When GaAlSb2 (R3m) is calculated with r²SCAN, the BTE-calculated LTC along the a axis at 300 K using r2SCAN is 42.22 W/m-K, the lattice thermal conductivity along the b axis at 300 K (BTE, r2SCAN) is 42.22 W/m-K, the phonon thermal conductivity along the c axis at 300 K from r2SCAN Boltzmann transport calculations is 38.74 W/m-K, the Λ at κ_cum/κL = 0.5 (r2SCAN phonon BTE, 300 K) is 855.8 nm, the isotropic average of the lattice thermal conductivity tensor at 300 K without isotopic disorder (phonon Boltzmann equation, r2SCAN meta-GGA) is 41.97 W/m-K and the four-phonon scattering fraction for heat-carrying modes at 300 K from the Boltzmann transport equation with r2SCAN is 16.7 %.
We ran r²SCAN+rVV10 on In8Te12S3 (#15) and found that its splitting of the top two valence bands is 0.00 eV.
We ran r²SCAN on Ca2Pt4P3 (I-4m2) and found that its principal EFG component Vzz at the Ca site is 0.49 ×10²¹ V/m², its electric field gradient asymmetry η at the calcium nucleus is 0.81, its size of the Ca NMR quadrupolar coupling CQ is 0.483 MHz and its highest-frequency Ca NQR line is 0.096 MHz.
We ran r²SCAN on Cu3Zn2Al (#65) and found that its bulk modulus B0 is 136 GPa.
We ran r²SCAN on Ca2AlSi (#38) and found that its absorption cross section per unit volume of a small sphere in water from 400 to 700 nm is 17 μm²/μm³ and its absorption cross section per unit volume of a small sphere in water from 700 to 1350 nm is 4.9 μm²/μm³.
We ran r²SCAN on the neutral V_{Cs} defect (site 2 of 2) in Cs4CdNi3F12 (#166) (supercell of 40 atoms) and found that its theoretical largest energy gap near the Fermi level is 2.531 eV and its theoretical occupied-unoccupied gap is 0.000 eV.
When Fm-3m NaF(100) on R-3m CdCl2(0001) is calculated with r²SCAN+rVV10, the work of separation is 0.205 J/m^2, the minimum interfacial distance is 2.95 Å and the interface dipole barrier is -0.280 eV.
We ran GGA-PBEsol on Ga6PAs2Sb3 (#156) (remark: without LO-TO splitting) and found that its highest optical phonon frequency at Γ is 344 cm-1.
We ran r²SCAN on Sc3C2Sb (#194) and found that its E_form is -0.73 eV/atom.
We ran r²SCAN on VCr2Pd9 (#123) and found that its size of the Cr NMR quadrupolar coupling CQ is 1.08 MHz and its highest-frequency Cr NQR line is 0.542 MHz.
We ran r²SCAN+rVV10 with HSE06 band edges on the Mg_{i} defect in zinc-blende magnesium telluride (at the defect's most favorable μ limit) (remark: further charges may be stable) and found that its E_form (EF at midgap) is 0.81 eV.
When Pb substituting for Ga in Na3GaF6 (R-3) (1 in 4) is calculated with BEEF-vdW, the total magnetization of the cell is 1 μ_B and the maximum atom-resolved spin moment is 0.340 μ_B.